Computed values

| compound | space group | case | method | remark | result | expt. |
|---|---|---|---|---|---|---|
| Sr2Ba2P2O | I4/mmm | - | r2SCAN+rVV10 | - | ρ_calc 4.45 g/cm^3; decomposition energy (negative if stable) -52 meV atom⁻¹; crystal binding energy relative to isolated atoms 4.45 eV/atom | - |
| MgZnSe2 | Pmn21 | - | r2SCAN+rVV10 | - | energy above the convex hull 27 meV atom⁻¹; crystal binding energy relative to isolated atoms 3.35 eV/atom; ρ_calc 4.25 g/cm^3 | - |
| Pb2SnO4 | P42/mbc | (110) surface | r2SCAN meta-GGA | - | E_surf 0.35 J/m² | - |
| In2Ag2GeSe6 | Cc | - | revTPSS | - | heat of formation -0.33 eV/atom | - |
| β-KrF2 | P42/mnm | at 1 GPa | rVV10 | without LO-TO splitting | ω_max(Γ) 500 cm-1 | - |
| Ta3CsS6 | P6_3/mcm | - | r2SCAN meta-GGA | - | modulus of rigidity 22 GPa; E-modulus 56 GPa | - |
| Bi3SbTe6 | R-3m | - | r2SCAN+SOC | The undoped crystal's own electrons and holes change the coefficient by 10 μV/K or more up to 10¹⁹ per cm³ at 300 K, up to 10²⁰ at 600 K and up to 10²⁰ at 900 K, and the second set's often at heavier doping and lower temperature too. Those values hang on the gap, and on giving electrons and holes the same relaxation time. r2SCAN usually makes a gap too narrow. HSE06 gives these bands a gap of 0.12 eV | undoped electrical conductivity over relaxation time at 300 K 0.55 ×10¹⁸ per Ω m s; undoped electrical conductivity over relaxation time at 600 K 3.5 ×10¹⁸ per Ω m s; undoped electrical conductivity over relaxation time at 900 K 7.5 ×10¹⁸ per Ω m s | - |
| RhMo2V3 | P4/mmm | - | r2SCAN meta-GGA | - | optical reflectivity R at 450 nm 57 %; optical reflectivity R at 550 nm 63 %; optical reflectivity R at 633 nm 67 %; optical reflectivity R at 650 nm 68 % | - |
| AuKAsS3 | C2/m | - | r2SCAN+rVV10 | - | calculated energy gap 1.23 eV | - |
| MoTa2HfO6 | R3 | - | DFT (PBEsol) | doubtful | min. optical phonon freq. at Γ (imag. as negative) 82.90 cm-1 | - |
| hauerite (MnS2) | Pa-3 | - | revTPSS | - | heat of formation -0.40 eV/atom | formation enthalpy = -223.9 kJ/mol (298 K) |
| Sc4GeS3 | I4/mmm | - | r2SCAN meta-GGA | metallic, and in good metals electrons carry most of the heat | bulk/shear modulus ratio 1.47; speed of sound (longitudinal) 6.91 km s⁻¹; transverse acoustic velocity 4.12 km s⁻¹; Debye-averaged speed of sound 4.56 km s⁻¹; Debye temperature (Θ_D) 513 K; minimum phonon thermal conductivity 1.2 W/mK | - |
| AmLi6O6 | R-3m | - | HSE06 hybrid DFT | - | calculated minimum direct energy gap 2.50 eV | - |
| CuInAsO4 | I-4 | lattice fixed to that of AgCuAsO4 | HSE06 hybrid DFT | doubtful: it relaxed to a cell whose proportions differ from the given one's by over 8% | calculated energy gap 0.00 eV | - |
| AlAsO4 | P2_1/c | - | r2SCAN+rVV10 | - | magnetization M 0.00 μB per atom | - |
| SrAg2SiSe4 | I222 | - | r2SCAN meta-GGA | - | powder d_eff 3.14 pm/V; max. d_SHG (all polarizations parallel) 4.29 pm/V; Miller δ 0.016 pm/V | - |
| Bi2AlLiRb2 | Ibam | - | r2SCAN+SOC | The undoped crystal's own electrons and holes change the coefficient by 10 μV/K or more up to 10¹⁸ per cm³ at 600 K and up to 10¹⁹ at 900 K, and the second set's often at heavier doping and lower temperature too. Those values hang on the gap, and on giving electrons and holes the same relaxation time. r2SCAN usually makes a gap too narrow. HSE06 gives these bands a gap of 0.55 eV | Seebeck coefficient S_c of the undoped material at 300 K -383 μV/K; Seebeck coefficient S_c of the undoped material at 900 K -35 μV/K | - |
| Cm(OH)2F | P2_1/m | - | r2SCAN meta-GGA | - | splitting between the top valence band and the next same-spin band 0.04 eV | - |
| ZrRh2Pd | P4/mmm | on the lattice of TiRh2Pd | DFT (PBEsol) | - | phonon-induced electrical resistivity parallel to the basal plane at 300 K 9.042 μΩ-cm; c-axis resistivity due to electron-phonon scattering at 300 K 9.247 μΩ-cm; electron-phonon coupling strength λ 0.265; mean free path of electrons at 300 K 9.701 nm | - |
| ZnYCa2 | P4mm | - | r2SCAN meta-GGA | - | density of states at the Fermi level 0.60 per eV per atom | - |
| HfCuCsTe3 | P2_1/m | - | r2SCAN meta-GGA | - | modulus of rigidity 14 GPa; E-modulus 35 GPa | - |
| I-WCu2S4 | I-42m | p-type carriers | r2SCAN+SOC | - | absolute Seebeck coefficient S(T = 900 K) at doping level N = 1e+18 cm⁻³ 772 μV/K; absolute Seebeck coefficient S(T = 900 K) at doping level N = 1e+19 cm⁻³ 574 μV/K; absolute Seebeck coefficient S(T = 900 K) at doping level N = 1e+20 cm⁻³ 377 μV/K; absolute Seebeck coefficient S(T = 900 K) at doping level N = 1e+21 cm⁻³ 187 μV/K | - |
| HfS3 | Cmcm | electrons in the conduction band | HSE06+SOC | - | absolute Seebeck coefficient S(T = 900 K) at doping level N = 1e+18 cm⁻³ -626 μV/K; absolute Seebeck coefficient S(T = 900 K) at doping level N = 1e+19 cm⁻³ -428 μV/K; absolute Seebeck coefficient S(T = 900 K) at doping level N = 1e+20 cm⁻³ -233 μV/K; absolute Seebeck coefficient S(T = 900 K) at doping level N = 1e+21 cm⁻³ -93 μV/K | - |
| Pt5B2 | C2/c | - | r2SCAN meta-GGA | - | heat of formation -0.19 eV/atom | - |